Simulation summary

compound, space group, method, calculated lowest direct band-gap energy E_dir [eV]
Be1 Hg9 Mg2 S6 Te6, Cm, B3LYP, 0.618